Calculated properties

## ZrRu6Ga5 (space group Cmmm)
r2SCAN results
formation energy: -0.4 eV per atom

## In2Te (space group P-3m1)
r²SCAN+rVV10 results
formation energy: -0.3 eV per atom
observed: In2Te (phase not stated): formation enthalpy = -19.1 kcal/mol, or -0.276 eV/atom (298 K)

## IrZn2Ge (space group P6_3/mmc)
r2SCAN results
formation energy: -0.3 eV per atom

## CaPd3Au2 (space group P6/mmm)
r2SCAN results
formation energy: -0.5 eV per atom

## LaNbVSi2C (space group P4/mmm), 1/1 superlattice
r2SCAN results
formation energy: -0.7 eV per atom

## CuAs2O4 (space group P4_2/mbc)
r²SCAN+U+rVV10 results
formation energy: -1.2 eV per atom

## ZnSbS3 (space group C2/m)
PET-MAD-S 1.6+D3(BJ) (machine-learned potential) results
formation energy: -0.4 eV per atom

## Li2RhAs (space group F-43m)
PBEsol results
formation energy: -0.5 eV per atom

## MoAl2Cu (space group Pmmm)
PBEsol results
formation energy: -0.1 eV per atom

## Cs2AgNbS4 (space group Fddd)
r²SCAN+rVV10 results
formation energy: -1.2 eV per atom

## P2Se3 (space group P-3m1)
r²SCAN+rVV10 results
formation energy: 0.1 eV per atom

## Nd2Ti2O7 (space group Fd-3m)
r2SCAN results
formation energy: -3.6 eV per atom